Crystal	Space group	Theory	Remark	Result
MgV2Br6	C2/m	r²SCAN+D3(BJ)	not the ground state	D_calc 4.327 g/cm3; average nearest-neighbor distance 2.639 angstrom; unit-cell parameter a 14.01 angstrom; b lattice parameter 3.807 angstrom; unit cell dimension c 9.038 angstrom; conventional unit-cell parameter β 105.4 degrees
Pd12ZnAl3	P4/mmm	r²SCAN	-	shortest Pd–Al bond length 2.71 angstrom; distance between nearest palladium atoms 2.73 angstrom; shortest Pd–Zn bond length 2.74 angstrom
Pt3Li2	P-3m1	MS0	-	volume 13.6 Å³/atom
Ca2Bi2O2S3	C2/m	r²SCAN	-	hole effective mass at 15° from the a* axis 0.63 mₑ; effective mass of holes in the b direction 0.92 mₑ; effective mass of holes at 15° to the c-axis 1.7 mₑ